r2SCAN+D3(BJ)-ATM gives SrCO3 (strontium carbonate) in R3m, No. 160 a volume of the conventional unit cell (hexagonal axes, 15 atoms) of 189.5 Å³.
rSCAN gives PtNiSi in F-43m a volume of the conventional unit cell of 166.4 Å³, a number of atoms in the cell of 12 and a volume per atom of 13.87 Å³.
MACE-MPA-0 (machine-learned potential) gives HgHfO3 in R-3c, No. 167 a volume of the conventional unit cell (hexagonal axes) of 400.7 Å³ and a number of atoms in the cell of 30.
r²SCAN gives CuMnWS4 in P-42c, No. 112 a volume of the conventional unit cell (14 atoms) of 337.3 Å³ and a volume per atom of 24.09 Å³.